Computed values

(101̄1)-oriented Mo₆Co₇ surface (space group R3̄m), Mo-terminated, with Co beneath by r2SCAN → surface energy γ 3.01 J/m^2
HfTiN2 (space group R-3m), (10-14) surface, ending in HfTiN2 over HfTiN2 by r2SCAN → surface energy γ 1.56 J/m^2
(301)-oriented AlAs surface (space group P4₂/mnm) by r²SCAN+rVV10 → surface energy γ 0.81 J/m^2
(100)-oriented PdH₆C₄O₄ surface (space group P2₁/m) by r²SCAN+rVV10 → surface energy γ 0.12 J/m^2
(110)-oriented Co₂Ni₃Al₂ surface (space group C2/m), 9.8 Å film by MACE-MPA-0 (machine-learned potential) → surface energy γ 2.23 J/m^2
In4GeS3 (space group Pmmn), (001) surface, 8.5 Å film by HSE06 (remark: doubtful: it includes the strain energy of another functional's geometry) → surface energy γ 0.28 J/m^2
ZnSiSb2 (space group I-42d), (110) surface by r2SCAN → surface energy γ 0.62 J/m^2
L12 Cu3Ag (space group Pm-3m), (111) surface, ending in Cu3Ag over Cu3Ag by r2SCAN → surface energy γ 1.29 J/m^2
(101̄3)-oriented ordered Hf₀.₇₅Zr₀.₂₅N surface (space group P6₃/mmc) by r2SCAN → surface energy γ 2.12 J/m^2
(211)-oriented Ta₄ZnB surface (space group P4/nbm) by r2SCAN → surface energy γ 2.83 J/m^2
(001)-oriented CuGa₂AsS₂ surface (space group I4̄m2) by r2SCAN (remark: may be polar) → surface energy γ 1.28 J/m^2
(21̄1̄1)-oriented Hf₆CN₂ surface (space group P3̄1m) by r2SCAN → surface energy γ 1.87 J/m^2
(010)-oriented Cs₂CdAsH surface (space group P2₁/m), 6.7 Å film by LDA (remark: doubtful: it includes the strain energy of another functional's geometry) → surface energy γ 0.39 J/m^2
(107)-oriented Ba₃Mn₂As₂Te₂ surface (space group I4/mmm) by r²SCAN+rVV10 → surface energy γ 0.63 J/m^2
(010)-oriented ScInAl₂N₄ surface (space group C2/m), 4.6 Å film by HSE06 (remark: doubtful: it includes the strain energy of another functional's geometry) → surface energy γ 2.81 J/m^2
(211)-oriented Ba₄Re₆O₁₉ surface (space group I23) by r2SCAN → surface energy γ 1.01 J/m^2
(010)-oriented Y₄Co₄Ga surface (space group C2/m), Y₄Co₄Ga-terminated, with Y₄Co₄Ga beneath by r2SCAN → surface energy γ 1.43 J/m^2
(100)-oriented spinel ZnFe₂O₄ surface by r²SCAN+U (remark: may be polar) → surface energy γ 1.53 J/m^2
(221)-oriented NiZn₄ surface (space group P2₁3), no spin by r2SCAN → surface energy γ 1.30 J/m^2
(201̄)-oriented Po₂Te₃ surface (space group C2/m) by r²SCAN+rVV10 → surface energy γ 0.29 J/m^2
La4SbSe2S (space group Imma), (110) surface, 12.2 Å film by PET-OMat-S (machine-learned potential) → surface energy γ 0.42 J/m^2
(110)-oriented NbRhSb surface (space group F4̄3m) by r2SCAN → surface energy γ 1.09 J/m^2
(0001)-oriented CaFe₂O(BO₃)₂ surface (space group R32), terminated by a half layer of Ca, with O₃B beneath by r²SCAN+U → surface energy γ 0.88 J/m^2
LaTl5Te4 (space group C2/m), (010) surface, 4.6 Å film by PET-MAD-S 1.6 (machine-learned potential) → surface energy γ 0.26 J/m^2
(112̄)-oriented Hg₈In surface (space group C2/m) by r²SCAN+rVV10 (remark: perhaps lowered by a distortion) → surface energy γ 0.48 J/m^2
(010)-oriented Ti(NO₃)₄ surface (space group P2₁/c) by r²SCAN+rVV10 → surface energy γ 0.12 J/m^2
(011̄5)-oriented K₃La₂Cd₄As₃Se₄ surface (space group P3̄m1) by r2SCAN → surface energy γ 0.40 J/m^2
Ti4V3 (space group P21/m), (11-2) surface by r2SCAN → surface energy γ 2.14 J/m^2
Cr2VO6 (space group P42/mnm), (210) surface by r2SCAN → surface energy γ 1.00 J/m^2
(100)-oriented Be₂GaSi₂N₅ surface (space group Cc) by r2SCAN (remark: may be polar) → surface energy γ 2.68 J/m^2
RhPdP (space group Pnma), (001) surface by r2SCAN → surface energy γ 1.47 J/m^2
Sr2GeN2 (space group Cmce), (110) surface, 9.7 Å film by PBEsol → surface energy γ 0.82 J/m^2